crystal & system & theory & lowest obtained energy ΔE$_{min}$ at 5.08 Å defect spacing and charge +2, measured from the closest-pair configuration [eV] & lowest obtained energy ΔE$_{min}$ at 5.13 Å defect spacing and charge +2, measured from the closest-pair configuration [eV] \\
\hline
bixbyite In$_2$O$_3$ & Zr atom occupying an In lattice site next to a Si atom occupying an In lattice site (Zr$_{In}$–Si$_{In}$) & DFT (r2SCAN) & 0.27 & 0.26 \\